Computed values

Within r²SCAN, AuLaCaSi3 (Fmmm, no. 69) is found to have an interband ε2 (0.5 eV) of 19, an interband ε2 (0.75 eV) of 17, an interband ε2 (1 eV) of 11, an interband ε2 (1.25 eV) of 13, an interband ε2 (1.5 eV) of 15 and an interband ε2 (2 eV) of 17.
Within r²SCAN, YIrPdSi$_2$ (I$\bar{4}$m2, tetragonal) is found to have an interband ε2 (0.5 eV) of 65, an interband ε2 (0.75 eV) of 44, an interband ε2 (1 eV) of 30, an interband ε2 (1.25 eV) of 30, an interband ε2 (1.5 eV) of 25 and an interband ε2 (2 eV) of 15.
Ca2Pd2Ag (Immm) was studied in r²SCAN, where its interband ε2 (3 eV) equals 7.2 and its interband ε2 (5 eV) equals 5.0.
Within r²SCAN, RuIr$_2$Ga$_3$ (Cmmm, orthorhombic) is found to have an interband ε2 (3 eV) of 13 and an interband ε2 (5 eV) of 6.9.
Within r²SCAN, Y$_2$HfAg (P4/mmm, tetragonal) is found to have an interband ε2 (3 eV) of 9.8 and an interband ε2 (5 eV) of 4.2.
Within r2SCAN+rVV10, CaYRh (I4mm, tetragonal) is found to have an interband ε2 (0.5 eV) of 48, an interband ε2 (0.75 eV) of 51, an interband ε2 (1 eV) of 31, an interband ε2 (1.25 eV) of 19, an interband ε2 (1.5 eV) of 16 and an interband ε2 (2 eV) of 11.
Sc2AgZn3 (Fmmm) was studied in r²SCAN, where its interband ε2 (3 eV) equals 7.8 and its interband ε2 (5 eV) equals 9.6.
Ti$_5$WC$_5$ (C2/m, monoclinic) was studied in r²SCAN, where its interband ε2 (0.5 eV) equals 48, its interband ε2 (0.75 eV) equals 37, its interband ε2 (1 eV) equals 31, its interband ε2 (1.25 eV) equals 26, its interband ε2 (1.5 eV) equals 26 and its interband ε2 (2 eV) equals 17.
TiTaTe4 (P-3m1) was studied in r2SCAN+rVV10, where its interband ε2 (0.5 eV) equals 30, its interband ε2 (0.75 eV) equals 22, its interband ε2 (1 eV) equals 23, its interband ε2 (1.25 eV) equals 14, its interband ε2 (1.5 eV) equals 10 and its interband ε2 (2 eV) equals 6.7.
Within r²SCAN, Ag$_4$SbSe (P4/mmm, tetragonal) is found to have an interband ε2 (3 eV) of 7.5 and an interband ε2 (5 eV) of 6.8.
Within r²SCAN, ScAg$_2$Zn (I$\bar{4}$m2, tetragonal) is found to have an interband ε2 (3 eV) of 9.0 and an interband ε2 (5 eV) of 8.0.
Within r²SCAN, Hf2CTe (P63/mmc) is found to have an interband ε2 (3 eV) of 8.9 and an interband ε2 (5 eV) of 12.
Ta$_3$NbC (C2/m, monoclinic) was studied in r²SCAN, where its interband ε2 (3 eV) equals 15 and its interband ε2 (5 eV) equals 13.
ScNi$_2$RhB (P4/mmm, tetragonal) was studied in r²SCAN, where its interband ε2 (3 eV) equals 15 and its interband ε2 (5 eV) equals 8.2.
Sc$_4$CO (Imma, orthorhombic) was studied in r²SCAN, where its interband ε2 (3 eV) equals 6.7 and its interband ε2 (5 eV) equals 6.5.
Within r²SCAN, IrZnIn (Pmmm, orthorhombic) is found to have an interband ε2 (0.5 eV) of 3.5, an interband ε2 (0.75 eV) of 2.1, an interband ε2 (1 eV) of 3.1, an interband ε2 (1.25 eV) of 3.4, an interband ε2 (1.5 eV) of 3.5 and an interband ε2 (2 eV) of 4.1.
Within r²SCAN, Hf$_5$ZrZn$_4$ (P4/mmm, tetragonal) is found to have an interband ε2 (3 eV) of 15 and an interband ε2 (5 eV) of 7.2.
Pd$_2$BiSb (Pbcm, orthorhombic) was studied in r²SCAN, where its interband ε2 (3 eV) equals 8.8 and its interband ε2 (5 eV) equals 5.7.
Within r²SCAN, Mg$_3$Pd$_2$Cu (P4/mmm, tetragonal) is found to have an interband ε2 (0.5 eV) of 64, an interband ε2 (0.75 eV) of 29, an interband ε2 (1 eV) of 16, an interband ε2 (1.25 eV) of 11, an interband ε2 (1.5 eV) of 7.6 and an interband ε2 (2 eV) of 6.6.
LaSb$_2$P (Pm, monoclinic) was studied in r2SCAN+rVV10, where its interband ε2 (0.5 eV) equals 60, its interband ε2 (0.75 eV) equals 47, its interband ε2 (1 eV) equals 33, its interband ε2 (1.25 eV) equals 25, its interband ε2 (1.5 eV) equals 24 and its interband ε2 (2 eV) equals 18.
Within r²SCAN, Hf$_3$Cu$_4$Ge$_2$ (P$\bar{6}$2m, hexagonal) is found to have an interband ε2 (3 eV) of 16 and an interband ε2 (5 eV) of 11.
Hg$_2$SnGeAs$_4$ (I$\bar{4}$, tetragonal) was studied in r2SCAN+rVV10, where its interband ε2 (3 eV) equals 14 and its interband ε2 (5 eV) equals 10.
Mg$_2$RhGa$_3$ (P6$_3$/mmc, hexagonal) was studied in r²SCAN, where its interband ε2 (0.5 eV) equals 48, its interband ε2 (0.75 eV) equals 34, its interband ε2 (1 eV) equals 23, its interband ε2 (1.25 eV) equals 18, its interband ε2 (1.5 eV) equals 20 and its interband ε2 (2 eV) equals 28.
Within r²SCAN, Sr$_2$Cu$_3$Si$_5$ (Ibam, orthorhombic) is found to have an interband ε2 (0.5 eV) of 85, an interband ε2 (0.75 eV) of 47, an interband ε2 (1 eV) of 27, an interband ε2 (1.25 eV) of 17, an interband ε2 (1.5 eV) of 14 and an interband ε2 (2 eV) of 19.
Within r²SCAN, BaZnSn$_2$ (Cmcm, orthorhombic) is found to have an interband ε2 (3 eV) of 17 and an interband ε2 (5 eV) of 5.6.
Ti$_3$Pd$_4$ (R$\bar{3}$, rhombohedral) was studied in r²SCAN, where its interband ε2 (0.5 eV) equals 89, its interband ε2 (0.75 eV) equals 51, its interband ε2 (1 eV) equals 42, its interband ε2 (1.25 eV) equals 30, its interband ε2 (1.5 eV) equals 24 and its interband ε2 (2 eV) equals 19.
ZrTi2Pd4P4 (Pm) was studied in r²SCAN, where its interband ε2 (0.5 eV) equals 28, its interband ε2 (0.75 eV) equals 29, its interband ε2 (1 eV) equals 32, its interband ε2 (1.25 eV) equals 30, its interband ε2 (1.5 eV) equals 26 and its interband ε2 (2 eV) equals 21.
Ti$_4$ZnC$_2$As (P$\bar{6}$m2, hexagonal) was studied in r²SCAN, where its interband ε2 (0.5 eV) equals 91, its interband ε2 (0.75 eV) equals 47, its interband ε2 (1 eV) equals 31, its interband ε2 (1.25 eV) equals 18, its interband ε2 (1.5 eV) equals 17 and its interband ε2 (2 eV) equals 15.
V$_6$WMo$_5$ (Immm, orthorhombic) was studied in r²SCAN, where its interband ε2 (3 eV) equals 22 and its interband ε2 (5 eV) equals 17.
AuZn$_2$ (Cmcm, orthorhombic) was studied in r²SCAN, where its interband ε2 (0.5 eV) equals 28, its interband ε2 (0.75 eV) equals 22, its interband ε2 (1 eV) equals 25, its interband ε2 (1.25 eV) equals 31, its interband ε2 (1.5 eV) equals 19 and its interband ε2 (2 eV) equals 17.
Within r²SCAN, Hf$_2$ZrPt (P4/mmm, tetragonal) is found to have an interband ε2 (0.5 eV) of 90, an interband ε2 (0.75 eV) of 61, an interband ε2 (1 eV) of 38, an interband ε2 (1.25 eV) of 29, an interband ε2 (1.5 eV) of 31 and an interband ε2 (2 eV) of 24.
In$_4$Se$_5$S (C2/m, monoclinic) was studied in r2SCAN+rVV10, where its interband ε2 (3 eV) equals 9.1 and its interband ε2 (5 eV) equals 9.6.